DFT (r2SCAN) gives AgScCr2O8 in I-4m2 (remark: signs depend on the cell's orientation) a linear electro-optic coefficient r13 of 15.7 pm/V and a linear electro-optic coefficient r51 of 9.43 pm/V.
DFT (r2SCAN) gives SrSbAsO6 in P312 (remark: signs depend on the cell's orientation) a linear electro-optic coefficient r22 of -0.67 pm/V and a linear electro-optic coefficient r41 of 0.02 pm/V.
DFT (r2SCAN) predicts that SrCaB5O9Cl·H2O in P1 (remark: signs depend on the cell's orientation) has a linear electro-optic coefficient r41 of -0.99 pm/V, a linear electro-optic coefficient r31 of -0.95 pm/V, a linear electro-optic coefficient r23 of 0.84 pm/V, a linear electro-optic coefficient r21 of -0.62 pm/V, a linear electro-optic coefficient r33 of -0.35 pm/V and a linear electro-optic coefficient r53 of -0.32 pm/V.